Formula & Symmetry & Method & Result \\
\hline
SnNiKS$_3$ & P2$_1$/m & r²SCAN & energy above the convex hull 54 meV atom⁻¹; crystal binding energy relative to isolated atoms 3.68 eV atom⁻¹; DOS(E$_F$) 0.15 per eV per atom; band value of the electronic specific heat coefficient 2.04 mJ/(mol K²); mass per unit volume 3.67 g cm⁻³; formation energy E$_f$ calculated with spin–orbit coupling (SOC) -0.735 eV atom⁻¹ \\
BiCoSbO6 & P42nm & r2SCAN+U & heat capacity at 50 K and constant volume 23.4 J/(mol K); heat capacity at 100 K and constant volume 70.2 J/(mol K); heat capacity at 200 K and constant volume 135.9 J/(mol K); heat capacity at 298 K and constant volume 171.9 J/(mol K); heat capacity at 600 K and constant volume 207.9 J/(mol K); heat capacity at 1000 K and constant volume 218.7 J/(mol K) \\
LaRu2GeP & I4mm & PBEsol+DMFT & coefficient of the T-linear term in the electronic heat capacity 5.175 mJ/(mol K²) \\
In$_4$Ba & P$\bar{1}$ & r²SCAN & energy above the convex hull 39 meV atom⁻¹; crystal binding energy relative to isolated atoms 2.80 eV atom⁻¹; DOS(E$_F$) 0.29 per eV per atom; band value of the electronic specific heat coefficient 3.40 mJ/(mol K²); mass per unit volume 6.62 g cm⁻³ \\